At the r²SCAN level, Hf4InAsN2 (P-6m2) shows a mean Bader basin volume (Hf) of 13.7 Å³, a mean Bader basin volume (In) of 26.9 Å³, a mean Bader basin volume (As) of 21.6 Å³ and a mean Bader basin volume (N) of 12.5 Å³.

According to r²SCAN, Mg3ZnIn3 (Cmmm) has a mean Bader basin volume (Mg) of 7.6 Å³, a mean Bader basin volume (Zn) of 30.1 Å³ and a mean Bader basin volume (In) of 34.2 Å³.

At the r²SCAN level, Au₂Ca₂Mg (P4/mbm, no. 127) shows a mean Bader basin volume (Ca) of 14.4 Å³, a mean Bader basin volume (Mg) of 15.8 Å³ and a mean Bader basin volume (Au) of 38.9 Å³.

At the r2SCAN+rVV10 level, C12H9ClN2O4S (Cc) shows a mean Bader basin volume (C) of 10.5 Å³, a mean Bader basin volume (H) of 5.8 Å³, a mean Bader basin volume (O) of 17.2 Å³, a mean Bader basin volume (N) of 10.2 Å³, a mean Bader basin volume (S) of 5.6 Å³ and a mean Bader basin volume (Cl) of 29.8 Å³.